HSE06+BSE run on O1-NiO₂ (space group P-3m1), +3% [0001] uniaxial strain, lateral dimensions fixed finished: E_opt (first bright exciton) = 2.784 eV
HSE06+BSE run on PtN₂O₂ (space group R-3m) finished: E_opt (first bright exciton) = 3.242 eV, n at 589 nm including e–h interaction = 2.420